Simulation summary

compound; space group; theory; electrons outside the atoms per formula unit
La3Sc2Ge3; P63/mcm; DFT (r2SCAN); 0.12
Y10Sn3As3; P-62m, No. 189; DFT (r2SCAN); 0.53
Sr3Ca2Bi3; P63/mcm; r2SCAN+rVV10; 0.33
SrLa2YRu; P4/mmm, No. 123; DFT (r2SCAN); 0.09